First-principles data

PBE gives orthorhombic GeO4Si in #30 a cell volume V of 105.1 Å³, a number of atoms in the cell of 12 and a volume per atom of 8.754 Å³.
PBE predicts that CdCl2 in I-42d has a cell volume of 413.2 Å³ and a number of formula units Z of 4.
r2SCAN predicts that monoclinic Hf3O8Sn in #3 has a unit cell volume of 145.7 Å³ and a number of formula units Z of 1.
PBEsol gives Cs2KRbO4Cl2 in Cm a volume of the unit cell of 548.7 Å³ and a number of atoms in the cell of 20.
PBEsol predicts that trigonal AuNiPdSn2 in #156 has a volume of the conventional unit cell (Z = 1) of 90.26 Å³.
r2SCAN gives orthorhombic Ba3P4 in #43 a unit cell volume of 1702 Å³ and a number of atoms in the cell of 56.
HSE06 predicts that orthorhombic AsCsKMg2Sb in #44 has a cell volume V (24 atoms) of 784.5 Å³ and a volume per atom of 32.69 Å³.
r2SCAN+rVV10 predicts that orthorhombic FH2NZn in #19 has a unit cell volume (Z = 4) of 186.2 Å³.
r2SCAN gives tetragonal AsKMn4Se3 in #119 a unit cell volume (36 atoms) of 986.0 Å³.
PBE predicts that NbSi4C5 in I-4m2 has a cell volume V (20 atoms) of 225.2 Å³.
vdW-DF-cx predicts that orthorhombic AgAl3CuPt in #25 has a cell volume (6 atoms) of 102.4 Å³.
r2SCAN predicts that cubic ClLi6O5P in #216 has a cell volume (52 atoms) of 552.8 Å³.
r2SCAN gives orthorhombic B3Nb2Ni in #69 a cell volume V (Z = 8) of 495.8 Å³.
r2SCAN predicts that cubic AsNiZn in #216 has a cell volume (12 atoms) of 177.0 Å³.
r2SCAN gives orthorhombic AgCa2Ga3 in #69 a volume of the unit cell (Z = 8) of 1050 Å³.
PBE predicts that spinel CdLu2S4 has a unit cell volume (Z = 8) of 1372 Å³.
PET-OMAD-S (machine-learned potential) predicts that rhombohedral CdN2Si in #166 has a unit cell volume (hexagonal axes, Z = 3) of 185.1 Å³ and a volume per atom of 15.42 Å³.
r2SCAN+U+rVV10 gives NaMnCl4 in P21/c a volume of the unit cell (12 atoms) of 277.4 Å³ and a volume per atom of 23.12 Å³.
r2SCAN+rVV10 gives tetragonal bismuth oxyselenide (Bi2O2Se) in #139 a unit-cell volume (10 atoms) of 183.4 Å³ and a volume per atom of 18.34 Å³.
r2SCAN predicts that orthorhombic NP2V5 in #55 has a unit-cell volume (16 atoms) of 182.9 Å³.
r2SCAN gives O7Pb2Rh2 pyrochlore a unit cell volume of 1052 Å³ and a number of formula units Z of 8.
r2SCAN+rVV10 gives orthorhombic Po2Tl in #58 a unit cell volume (6 atoms) of 230.6 Å³ and a volume per atom of 38.43 Å³.
r2SCAN+rVV10 predicts that rhombohedral Pu3Rb4SbTe8 in #166 has a volume of the unit cell (hexagonal axes) of 1833 Å³, a number of atoms in the cell of 48 and a volume per atom of 38.19 Å³.
HSE06 gives monoclinic Ga4SSe2Te3 in #8 a unit cell volume of 645.6 Å³, a number of formula units Z of 2 and a volume per atom of 32.28 Å³.